## Mn₂Nb₂O₇ (#12)
r2SCAN+U results
unit cell volume (22 atoms): 313.3 Å³

## Mn₂CuGa (#216)
r2SCAN meta-GGA results
unit cell volume (16 atoms): 216.8 Å³

## Ir₂CoGa (#123)
optB86b-vdW results
remark: not the ground state
cell volume V: 52.91 Å³
number of atoms in the cell: 4
volume per atom: 13.23 Å³

## InOI (#29)
vdW-DF3-opt2 results
volume of the unit cell: 332.8 Å³
number of atoms in the cell: 12

## SnCd₅S₂Te₄ (#8)
GGA-PBEsol results
unit cell volume: 602.6 Å³
number of formula units Z: 2
volume per atom: 25.11 Å³

## Ba₂HfTcO₆ (#123)
r2SCAN meta-GGA results
cell volume V (10 atoms): 138.7 Å³

## WVN (#12)
r2SCAN meta-GGA results
unit cell volume: 135.2 Å³
number of formula units Z: 4

## BaSr2Ag6 (P6/mmm)
r2SCAN meta-GGA results
conventional cell volume (Z = 1): 249.0 Å³

## MgHgS2 (P-4m2)
r2SCAN meta-GGA results
unit cell volume: 97.00 Å³
number of formula units Z: 1

## alpha-TiO
GGA-PBE results
volume of the unit cell (20 atoms): 217.3 Å³

## HfZrTi₂O₈ (#6)
MACE-MPA-0 (machine-learned potential) results
volume of the unit cell (12 atoms): 134.4 Å³
volume per atom: 11.20 Å³

## LuS (#194)
GGA-PBEsol results
volume of the unit cell: 76.63 Å³
number of atoms in the cell: 4

## Ni₂CuSn (#123)
r2SCAN+rVV10 results
unit cell volume (4 atoms): 51.18 Å³
volume per atom: 12.79 Å³

## UCoGe (P63/mmc)
r2SCAN meta-GGA results
remark: doubtful
unit cell volume (Z = 2): 99.40 Å³

## Mn₃Ir (#123)
r2SCAN meta-GGA results
unit cell volume: 56.88 Å³
number of formula units Z: 1

## InGaSbBi (R3m)
r2SCAN meta-GGA results
conventional cell volume (hexagonal axes): 1623 Å³
number of formula units Z: 12
volume per atom: 33.81 Å³

## LiMgFeO₃ (#44)
PET-OMat-S (machine-learned potential) results
unit-cell volume: 112.4 Å³
number of formula units Z: 2

## Pt3Ir2Co5 (P3m1)
PET-OMat-S (machine-learned potential) results
cell volume (Z = 1): 133.6 Å³
volume per atom: 13.36 Å³

## CsKPdCl4 (Imma)
GGA-PBEsol results
unit-cell volume (Z = 4): 907.1 Å³
volume per atom: 32.39 Å³

## CsP₂AtO₈ (#12)
r2SCAN meta-GGA results
unit cell volume: 412.1 Å³
number of atoms in the cell: 24
volume per atom: 17.17 Å³

## La₂NiO₄ (#139)
GGA-PBEsol results
unit-cell volume (14 atoms): 193.8 Å³

## GeSi2C2Sn (P3m1)
PET-OMat-S (machine-learned potential) results
conventional cell volume: 94.63 Å³
number of atoms in the cell: 6
volume per atom: 15.77 Å³

## InBiO₂ (#194)
SevenNet-0 (machine-learned potential) results
unit-cell volume (8 atoms): 139.7 Å³

## InGa₃P₂As₂ (#160)
HSE06 hybrid DFT results
cell volume V (hexagonal axes): 550.8 Å³
number of formula units Z: 3

## SrCa₂NSb (#123)
HSE06 hybrid DFT results
unit cell volume (Z = 1): 122.6 Å³

## In6Ga2As4Sb3P (Fmm2)
r2SCAN meta-GGA results
unit cell volume (64 atoms): 1856 Å³

## NaLiCO₃ (#194)
r2SCAN meta-GGA results
conventional cell volume (Z = 2): 141.3 Å³

## Ti3CTe (Pnma)
r2SCAN+rVV10 results
conventional cell volume (Z = 4): 301.8 Å³
volume per atom: 15.09 Å³

## Ag₂SnTe₃ (#36)
GGA-PBEsol results
unit cell volume (24 atoms): 778.2 Å³

## eta′-Cu₆Sn₅
BEEF-vdW results
unit-cell volume: 834.2 Å³
number of formula units Z: 4

## W₄MnSi₂ (#65)
r2SCAN meta-GGA results
conventional cell volume: 194.5 Å³
number of atoms in the cell: 14

## Sn2GeSiO8 (Pmmm)
GGA-PBE results
volume of the conventional unit cell (12 atoms): 128.3 Å³
volume per atom: 10.69 Å³